[r2SCAN] LiMn2F6 (space group C2): magnetic moment = 0.00 μB/formula unit
[r2SCAN] LaMnAsO6 (space group P312): net moment = 0.00 μB per formula unit